First-principles data

We ran HSE06 on argon interstitial migration in germanium (Ge) (neutral charge state) and found that its migration barrier (in all three dimensions) is 1.32 eV.
We ran RPA+ on r2SCAN's orbitals on bromine interstitial migration in gallium arsenide (GaAs) (1+ charge state) (remark: not checked against measurements) and found that its migration barrier (in all three dimensions) is 1.12 eV.
We ran HSE06 on a learned potential's paths on V$_\text{Ca}$ migration in Ca$_2$Ge$_7$O$_{16}$ (space group P$\bar{4}$b2) (ion charge: 2, path: the easiest) and found that its migration barrier is 1.33 eV.
When zinc interstitial migration in scandium oxide (Sc$_2$O$_3$) (space group Ia$\bar{3}$) (bixbyite, neutral charge state) is calculated with r²SCAN, the migration barrier (in all three dimensions) is 0.80 eV.
We ran r²SCAN on vacancy-mediated palladium diffusion on the gold sublattice in gold (Au) and found that its migration barrier (in all three dimensions) is 0.96 eV, its top of the highest hop in which the guest moves is 0.96 eV, its activation energy of diffusion is 1.43 eV, its vacancy formation energy is 0.46 eV and its solute-vacancy binding energy (positive if they attract) is -0.01 eV. Measurements on Au (Fm-3m) find an activation energy of diffusion of 2.02 eV (for Pd, at 0.73-0.95 of melting point).
When sodium interstitial migration in cuprous oxide (Cu$_2$O) (cuprite, 1+ charge state) is calculated with r²SCAN (remark: this method missed its lab check), the migration barrier (in all three dimensions) is 0.13 eV.
When lithium interstitial migration in LiMnFeF$_6$ (space group P321) (ion charge: 1, path: the easiest) is calculated with r2SCAN+U on a learned potential's paths, the migration barrier is 0.22 eV.
We ran r²SCAN on silver interstitial migration in disilicon dinitride oxide (Si$_2$N$_2$O) (orthorhombic, 1+ charge state) (remark: this method missed its lab check) and found that its migration barrier (along [0 0 1]) is 0.66 eV.
We ran CCSD(T) embedded in RPA+ on nitrogen interstitial migration in YAG (Y$_3$Al$_5$O$_{12}$) (garnet, 1- charge state) (remark: this method missed its lab check) and found that its migration barrier (along [1 1 -1]) is 1.01 eV.
We ran r²SCAN on hydrogen interstitial migration in yttrium fluoride (YF$_3$) (space group Pnma) (orthorhombic, 1+ charge state) and found that its migration barrier (within the (0 1 0) plane) is 0.41 eV and its upper bound on the migration barrier (in all three dimensions) is 0.45 eV.
We ran HSE06 on lanthanum interstitial migration in aluminum nitride (AlN) (3+ charge state) (remark: In r2SCAN a form with the displaced host atom further from the guest, or the host further rearranged, lies up to 1.0 eV below the lowest compact form) and found that its migration barrier (within the (0 0 1) plane) is 1.62 eV.
When tin interstitial migration in gallium phosphide (GaP) (neutral charge state) is calculated with r²SCAN, the migration barrier (in all three dimensions) is 1.08 eV.